Simulation summary

WC run on Mn2CoAl intermetallic (F-43m) finished: largest spin moment on one atom = 3.075 μB